Computed values

AlGaN2 (P3m1), at 3 GPa by DFT (PBEsol) -> hole effective mass m<sub>h</sub>* harmonically averaged over directions 0.696 m₀
CsNa<sub>2</sub>TaS<sub>4</sub> (I-42m, tetragonal) by r2SCAN meta-GGA (remark: doubtful) -> hole effective mass m<sub>h</sub>* harmonically averaged over directions 2.191 m₀